Simulation summary

Compound	Symmetry	Method	Cell volume (12 atoms) [Å³]
CaCoCu4O6	Pmm2	PET-OMat-S (machine-learned potential)	137.7